When AlB2N2P (space group No. 156) is calculated with MACE-MPA-0 (machine-learned potential), the lowest optical phonon at the zone centre (negative if imaginary) is 161.4 cm⁻¹.
When tungsten silicide (W2Si3) (space group No. 139) is calculated with PET-OMAD-S (machine-learned potential), the formation energy is -0.2 eV per atom.